Computed values

* Mg5TeO6(TeO3)2 (P1): r2SCAN+rVV10 mean atomic volume 12.9 Å3/atom